{"formula": "tetragonal CuHg2BS4", "sg": "I-4, #82", "xc": "r2SCAN", "Pugh's ductility index (B/G)": 2.72, "speed of longitudinal sound waves [km/s]": 4.30, "speed of sound (transverse waves) [km/s]": 2.13, "mean sound velocity v_m [km/s]": 2.40, "θ_Debye [K]": 266, "minimum lattice thermal conductivity [W m⁻¹ K⁻¹]": 0.66}
{"formula": "tetragonal Mg2Rh4InGe", "sg": "P4/mmm, #123", "xc": "r2SCAN", "remark": "metallic, and in good metals electrons carry most of the heat", "Pugh's ductility index (B/G)": 1.93, "speed of longitudinal sound waves [km/s]": 5.57, "speed of sound (transverse waves) [km/s]": 3.08, "mean sound velocity v_m [km/s]": 3.43, "θ_Debye [K]": 417, "minimum lattice thermal conductivity [W m⁻¹ K⁻¹]": 1.1}
{"formula": "tetragonal Sc2CoIn8", "sg": "P4/mmm, #123", "xc": "r2SCAN", "remark": "metallic, and in good metals electrons carry most of the heat", "Pugh's ductility index (B/G)": 2.19, "speed of longitudinal sound waves [km/s]": 3.99, "speed of sound (transverse waves) [km/s]": 2.12, "mean sound velocity v_m [km/s]": 2.37, "θ_Debye [K]": 254, "minimum lattice thermal conductivity [W m⁻¹ K⁻¹]": 0.59}
{"formula": "Ti2In", "sg": "I4/mmm", "xc": "r2SCAN", "remark": "metallic, and in good metals electrons carry most of the heat", "Pugh's ductility index (B/G)": 2.46, "speed of longitudinal sound waves [km/s]": 5.10, "speed of sound (transverse waves) [km/s]": 2.62, "mean sound velocity v_m [km/s]": 2.93, "θ_Debye [K]": 330, "minimum lattice thermal conductivity [W m⁻¹ K⁻¹]": 0.82}
{"formula": "monoclinic K3NaV2O7", "sg": "C2/m, #12", "xc": "r2SCAN", "Pugh's ductility index (B/G)": 1.77, "speed of longitudinal sound waves [km/s]": 4.93, "speed of sound (transverse waves) [km/s]": 2.80, "mean sound velocity v_m [km/s]": 3.11, "θ_Debye [K]": 368, "minimum lattice thermal conductivity [W m⁻¹ K⁻¹]": 0.92}
{"formula": "CrIrTe4", "sg": "C2/m", "xc": "r2SCAN+rVV10", "remark": "metallic, and in good metals electrons carry most of the heat", "Pugh's ductility index (B/G)": 2.71, "speed of longitudinal sound waves [km/s]": 2.96, "speed of sound (transverse waves) [km/s]": 1.47, "mean sound velocity v_m [km/s]": 1.65, "θ_Debye [K]": 168, "minimum lattice thermal conductivity [W m⁻¹ K⁻¹]": 0.38}
{"formula": "rhombohedral La3BiTe3", "sg": "R-3, #148", "xc": "r2SCAN+rVV10", "Pugh's ductility index (B/G)": 2.07, "speed of longitudinal sound waves [km/s]": 3.32, "speed of sound (transverse waves) [km/s]": 1.80, "mean sound velocity v_m [km/s]": 2.01, "θ_Debye [K]": 180, "minimum lattice thermal conductivity [W m⁻¹ K⁻¹]": 0.35}
{"formula": "tetragonal Sr2TiO3F2", "sg": "P4/nmm, #129", "xc": "r2SCAN", "Pugh's ductility index (B/G)": 2.26, "speed of longitudinal sound waves [km/s]": 5.89, "speed of sound (transverse waves) [km/s]": 3.11, "mean sound velocity v_m [km/s]": 3.47, "θ_Debye [K]": 429, "minimum lattice thermal conductivity [W m⁻¹ K⁻¹]": 1.2}
{"formula": "Mg8IrPd2", "sg": "Immm", "xc": "r2SCAN", "remark": "metallic, and in good metals electrons carry most of the heat", "Pugh's ductility index (B/G)": 2.31, "speed of longitudinal sound waves [km/s]": 4.82, "speed of sound (transverse waves) [km/s]": 2.53, "mean sound velocity v_m [km/s]": 2.82, "θ_Debye [K]": 321, "minimum lattice thermal conductivity [W m⁻¹ K⁻¹]": 0.80}
{"formula": "orthorhombic KTh2Se6", "sg": "Immm, #71", "xc": "r2SCAN+rVV10", "remark": "metallic, and in good metals electrons carry most of the heat", "Pugh's ductility index (B/G)": 1.79, "speed of longitudinal sound waves [km/s]": 3.49, "speed of sound (transverse waves) [km/s]": 1.98, "mean sound velocity v_m [km/s]": 2.20, "θ_Debye [K]": 214, "minimum lattice thermal conductivity [W m⁻¹ K⁻¹]": 0.44}
{"formula": "monoclinic C13H14Cl2N2Zn", "sg": "P21/m, #11", "xc": "r2SCAN+rVV10", "Pugh's ductility index (B/G)": 3.72, "speed of longitudinal sound waves [km/s]": 3.16, "speed of sound (transverse waves) [km/s]": 1.41, "mean sound velocity v_m [km/s]": 1.59, "θ_Debye [K]": 217, "minimum lattice thermal conductivity [W m⁻¹ K⁻¹]": 0.70}
{"formula": "MgPdIn", "sg": "I4mm", "xc": "r2SCAN", "remark": "metallic, and in good metals electrons carry most of the heat", "Pugh's ductility index (B/G)": 2.39, "speed of longitudinal sound waves [km/s]": 4.29, "speed of sound (transverse waves) [km/s]": 2.22, "mean sound velocity v_m [km/s]": 2.49, "θ_Debye [K]": 283, "minimum lattice thermal conductivity [W m⁻¹ K⁻¹]": 0.71}
{"formula": "monoclinic KMnO2", "sg": "P21/m, #11", "xc": "r2SCAN+U", "Pugh's ductility index (B/G)": 2.35, "speed of longitudinal sound waves [km/s]": 5.40, "speed of sound (transverse waves) [km/s]": 2.82, "mean sound velocity v_m [km/s]": 3.15, "θ_Debye [K]": 382, "minimum lattice thermal conductivity [W m⁻¹ K⁻¹]": 1.0}
{"formula": "trigonal InSnS3", "sg": "P-31m, #162", "xc": "r2SCAN+rVV10", "Pugh's ductility index (B/G)": 2.95, "speed of longitudinal sound waves [km/s]": 3.23, "speed of sound (transverse waves) [km/s]": 1.56, "mean sound velocity v_m [km/s]": 1.76, "θ_Debye [K]": 180, "minimum lattice thermal conductivity [W m⁻¹ K⁻¹]": 0.42}
{"formula": "Zr8C3N2", "sg": "C2/m", "xc": "r2SCAN", "remark": "metallic, and in good metals electrons carry most of the heat", "Pugh's ductility index (B/G)": 1.66, "speed of longitudinal sound waves [km/s]": 6.70, "speed of sound (transverse waves) [km/s]": 3.88, "mean sound velocity v_m [km/s]": 4.30, "θ_Debye [K]": 512, "minimum lattice thermal conductivity [W m⁻¹ K⁻¹]": 1.3}
{"formula": "cubic Ba2HfRuO6", "sg": "Fm-3m, #225", "xc": "r2SCAN", "Pugh's ductility index (B/G)": 1.90, "speed of longitudinal sound waves [km/s]": 6.15, "speed of sound (transverse waves) [km/s]": 3.42, "mean sound velocity v_m [km/s]": 3.81, "θ_Debye [K]": 474, "minimum lattice thermal conductivity [W m⁻¹ K⁻¹]": 1.3}
{"formula": "orthorhombic CaLaAgTeSe2", "sg": "Cmcm, #63", "xc": "r2SCAN+rVV10", "Pugh's ductility index (B/G)": 3.28, "speed of longitudinal sound waves [km/s]": 3.16, "speed of sound (transverse waves) [km/s]": 1.47, "mean sound velocity v_m [km/s]": 1.66, "θ_Debye [K]": 162, "minimum lattice thermal conductivity [W m⁻¹ K⁻¹]": 0.36}
{"formula": "tetragonal LiTlZn2O4", "sg": "I-42m, #121", "xc": "r2SCAN", "Pugh's ductility index (B/G)": 3.53, "speed of longitudinal sound waves [km/s]": 4.56, "speed of sound (transverse waves) [km/s]": 2.07, "mean sound velocity v_m [km/s]": 2.33, "θ_Debye [K]": 298, "minimum lattice thermal conductivity [W m⁻¹ K⁻¹]": 0.89}
{"formula": "tetragonal Mg2Cu5Zn", "sg": "P4/mmm, #123", "xc": "r2SCAN", "remark": "metallic, and in good metals electrons carry most of the heat", "Pugh's ductility index (B/G)": 3.12, "speed of longitudinal sound waves [km/s]": 4.75, "speed of sound (transverse waves) [km/s]": 2.25, "mean sound velocity v_m [km/s]": 2.53, "θ_Debye [K]": 318, "minimum lattice thermal conductivity [W m⁻¹ K⁻¹]": 0.92}
{"formula": "monoclinic Sc3Cu2Zn4", "sg": "C2/m, #12", "xc": "r2SCAN", "remark": "metallic, and in good metals electrons carry most of the heat", "Pugh's ductility index (B/G)": 1.89, "speed of longitudinal sound waves [km/s]": 5.16, "speed of sound (transverse waves) [km/s]": 2.87, "mean sound velocity v_m [km/s]": 3.20, "θ_Debye [K]": 375, "minimum lattice thermal conductivity [W m⁻¹ K⁻¹]": 0.94}
{"formula": "FeRu6Al5", "sg": "Cmmm", "xc": "r2SCAN", "remark": "metallic, and in good metals electrons carry most of the heat", "Pugh's ductility index (B/G)": 1.79, "speed of longitudinal sound waves [km/s]": 6.84, "speed of sound (transverse waves) [km/s]": 3.87, "mean sound velocity v_m [km/s]": 4.31, "θ_Debye [K]": 543, "minimum lattice thermal conductivity [W m⁻¹ K⁻¹]": 1.5}
{"formula": "monoclinic C6H4N2O4", "sg": "P21/c, #14", "xc": "r2SCAN+rVV10", "Pugh's ductility index (B/G)": 2.86, "speed of longitudinal sound waves [km/s]": 3.66, "speed of sound (transverse waves) [km/s]": 1.79, "mean sound velocity v_m [km/s]": 2.01, "θ_Debye [K]": 278, "minimum lattice thermal conductivity [W m⁻¹ K⁻¹]": 0.87}
{"formula": "monoclinic MnNi3Ga", "sg": "C2/c, #15", "xc": "r2SCAN", "remark": "metallic, and in good metals electrons carry most of the heat", "Pugh's ductility index (B/G)": 2.88, "speed of longitudinal sound waves [km/s]": 5.44, "speed of sound (transverse waves) [km/s]": 2.65, "mean sound velocity v_m [km/s]": 2.98, "θ_Debye [K]": 392, "minimum lattice thermal conductivity [W m⁻¹ K⁻¹]": 1.2}
{"formula": "CaAg6Ge2", "sg": "P4/mmm", "xc": "r2SCAN", "remark": "metallic, and in good metals electrons carry most of the heat", "Pugh's ductility index (B/G)": 3.27, "speed of longitudinal sound waves [km/s]": 3.79, "speed of sound (transverse waves) [km/s]": 1.77, "mean sound velocity v_m [km/s]": 1.99, "θ_Debye [K]": 222, "minimum lattice thermal conductivity [W m⁻¹ K⁻¹]": 0.57}
{"formula": "tetragonal ordered Ba0.5Sr0.5Te", "sg": "P4/mmm, #123", "xc": "r2SCAN+rVV10", "Pugh's ductility index (B/G)": 1.67, "speed of longitudinal sound waves [km/s]": 3.53, "speed of sound (transverse waves) [km/s]": 2.04, "mean sound velocity v_m [km/s]": 2.26, "θ_Debye [K]": 196, "minimum lattice thermal conductivity [W m⁻¹ K⁻¹]": 0.36}
{"formula": "Mg2PtIrO8", "sg": "Cmmm", "xc": "r2SCAN", "Pugh's ductility index (B/G)": 2.17, "speed of longitudinal sound waves [km/s]": 5.98, "speed of sound (transverse waves) [km/s]": 3.20, "mean sound velocity v_m [km/s]": 3.57, "θ_Debye [K]": 479, "minimum lattice thermal conductivity [W m⁻¹ K⁻¹]": 1.4}
{"formula": "trigonal BiIr2O6", "sg": "P-31m, #162", "xc": "r2SCAN", "Pugh's ductility index (B/G)": 2.48, "speed of longitudinal sound waves [km/s]": 4.76, "speed of sound (transverse waves) [km/s]": 2.44, "mean sound velocity v_m [km/s]": 2.73, "θ_Debye [K]": 347, "minimum lattice thermal conductivity [W m⁻¹ K⁻¹]": 0.98}
{"formula": "orthorhombic Ba3Al2P4", "sg": "Pnma, #62", "xc": "r2SCAN+rVV10", "Pugh's ductility index (B/G)": 1.74, "speed of longitudinal sound waves [km/s]": 4.56, "speed of sound (transverse waves) [km/s]": 2.60, "mean sound velocity v_m [km/s]": 2.89, "θ_Debye [K]": 287, "minimum lattice thermal conductivity [W m⁻¹ K⁻¹]": 0.60}
{"formula": "tetragonal TiMnRhGa", "sg": "I-4m2, #119", "xc": "r2SCAN", "Pugh's ductility index (B/G)": 3.26, "speed of longitudinal sound waves [km/s]": 5.21, "speed of sound (transverse waves) [km/s]": 2.43, "mean sound velocity v_m [km/s]": 2.74, "θ_Debye [K]": 336, "minimum lattice thermal conductivity [W m⁻¹ K⁻¹]": 0.95}
{"formula": "orthorhombic CrCoNiRh", "sg": "Pmmm, #47", "xc": "r2SCAN", "remark": "metallic, and in good metals electrons carry most of the heat", "Pugh's ductility index (B/G)": 1.58, "speed of longitudinal sound waves [km/s]": 6.02, "speed of sound (transverse waves) [km/s]": 3.53, "mean sound velocity v_m [km/s]": 3.91, "θ_Debye [K]": 507, "minimum lattice thermal conductivity [W m⁻¹ K⁻¹]": 1.4}
{"formula": "monoclinic Sr2Zn2Ga3", "sg": "C2/m, #12", "xc": "r2SCAN", "remark": "metallic, and in good metals electrons carry most of the heat", "Pugh's ductility index (B/G)": 1.90, "speed of longitudinal sound waves [km/s]": 3.82, "speed of sound (transverse waves) [km/s]": 2.13, "mean sound velocity v_m [km/s]": 2.37, "θ_Debye [K]": 243, "minimum lattice thermal conductivity [W m⁻¹ K⁻¹]": 0.54}
{"formula": "tetragonal La5Al2Ge", "sg": "I4/mcm, #140", "xc": "r2SCAN", "remark": "metallic, and in good metals electrons carry most of the heat", "Pugh's ductility index (B/G)": 1.95, "speed of longitudinal sound waves [km/s]": 3.70, "speed of sound (transverse waves) [km/s]": 2.04, "mean sound velocity v_m [km/s]": 2.28, "θ_Debye [K]": 218, "minimum lattice thermal conductivity [W m⁻¹ K⁻¹]": 0.45}